DFT results

We ran HSE06 on a randomly substituted solid solution of YNb0.75Ta0.25O4 [C2/c] and found that its separation between the VBM and the conduction-band edge close to wave vector (0, 0.85, 0) is 5.31 eV, its separation between the VBM and the conduction-band edge close to wave vector (0.01, 0.11, 0.35) is 5.31 eV, its separation between the VBM and the conduction-band edge close to wave vector (0.77, 0, −0.37) is 5.50 eV and its separation between the VBM and the conduction-band edge close to wave vector (0.21, 1, −0.29) is 5.62 eV.

When a randomly substituted solid solution of Zr0.9Hf0.1O2 [P2_1/c] is calculated with HSE06, the separation between the VBM and the conduction-band edge close to wave vector (0.45, 0, 0.14) is 5.24 eV.